First-principles data

rhodium aluminide (RhAl) (P4/mmm, tetragonal), constrained to the AgAl lattice by PBEsol+DMFT -> electronic heat capacity coefficient γ 3.472 mJ/(mol K²)
Cu2Y (Imma, orthorhombic) by r2SCAN meta-GGA -> vibrational entropy (50 K) 13.8 J/(mol K), vibrational entropy (100 K) 43.2 J/(mol K), vibrational entropy (200 K) 87.0 J/(mol K), vibrational entropy (298 K) 115.2 J/(mol K), vibrational entropy (600 K) 166.5 J/(mol K), vibrational entropy (1000 K) 204.6 J/(mol K)
IrPd (I41/amd, tetragonal) by PBEsol+DMFT -> electronic heat capacity coefficient γ 5.002 mJ/(mol K²)
Ca3GeSe4 (Pmm2, orthorhombic) by r2SCAN+rVV10 -> isochoric heat capacity (50 K) 69.6 J/(mol K), isochoric heat capacity (100 K) 140.0 J/(mol K), isochoric heat capacity (200 K) 180.8 J/(mol K), isochoric heat capacity (298 K) 190.4 J/(mol K), isochoric heat capacity (600 K) 197.6 J/(mol K), isochoric heat capacity (1000 K) 198.4 J/(mol K)
Hf3Rh2Zr (P4/mmm, tetragonal) by r2SCAN meta-GGA -> energy above hull 29 meV/atom, cohesive energy 6.55 eV/atom, states at Fermi level 0.69 per eV per atom, unenhanced Sommerfeld coefficient 9.78 mJ/(mol K²), density 12.18 g/cm³, formation energy with spin-orbit coupling -0.616 eV/atom
EuGe4In2Ir4 (I-42m, tetragonal) by r2SCAN, harmonic -> ratio of the lowest phonon gap's upper edge to its lower (1 if there is no gap) by r2SCAN 1.06, zero-point energy by r2SCAN 27.6 meV per atom, vibrational entropy at 298 K by r2SCAN 405 J/(mol K)
Be2Co3V (Cmcm, orthorhombic) by r2SCAN, harmonic -> ratio of the lowest phonon gap's upper edge to its lower (1 if there is no gap) by r2SCAN 1.27, zero-point energy by r2SCAN 60.9 meV per atom, vibrational entropy at 298 K by r2SCAN 109.2 J/(mol K)
BaO7Te2Zn (Ama2, orthorhombic) by r2SCAN meta-GGA -> vibrational entropy (50 K) 21 J/(mol K), vibrational entropy (100 K) 70 J/(mol K), vibrational entropy (200 K) 164 J/(mol K), vibrational entropy (298 K) 242 J/(mol K), vibrational entropy (600 K) 408 J/(mol K), vibrational entropy (1000 K) 541 J/(mol K)
MgTaZn2 (P4/mmm, tetragonal) by r2SCAN meta-GGA -> energy above hull 95 meV/atom, cohesive energy 3.19 eV/atom, states at Fermi level 0.27 per eV per atom, unenhanced Sommerfeld coefficient 2.56 mJ/(mol K²), density 8.65 g/cm³, formation energy with spin-orbit coupling -0.040 eV/atom
Co2Hf2Ir (P4/mbm, tetragonal) by r2SCAN meta-GGA -> energy above hull 173 meV/atom, cohesive energy 6.29 eV/atom, states at Fermi level 0.73 per eV per atom, unenhanced Sommerfeld coefficient 8.55 mJ/(mol K²), density 14.65 g/cm³, formation energy with spin-orbit coupling -0.442 eV/atom
Au3Bi4Pd (Pmm2, orthorhombic) by r2SCAN meta-GGA -> energy above hull 36 meV/atom, cohesive energy 3.00 eV/atom, states at Fermi level 0.48 per eV per atom, unenhanced Sommerfeld coefficient 8.96 mJ/(mol K²), density 13.45 g/cm³, formation energy with spin-orbit coupling 0.004 eV/atom
Cu2Pd6Sb (C2/m, monoclinic) by r2SCAN meta-GGA -> energy above hull 67 meV/atom, cohesive energy 4.07 eV/atom, states at Fermi level 0.44 per eV per atom, unenhanced Sommerfeld coefficient 9.27 mJ/(mol K²), density 10.99 g/cm³, formation energy with spin-orbit coupling -0.183 eV/atom